Computed values

Task: estimate the r²SCAN result for the NiGa2(110) surface [#229] (no spin).
Answer: work function φ 4.57 eV